Simulation summary

- Zn2Mo3O8 (P63mc): r²SCAN+U vibrational free energy (50 K) 72 meV/atom, vibrational free energy (100 K) 71 meV/atom, vibrational free energy (200 K) 64 meV/atom, vibrational free energy (298 K) 50 meV/atom, vibrational free energy (600 K) -28 meV/atom, vibrational free energy (1000 K) -186 meV/atom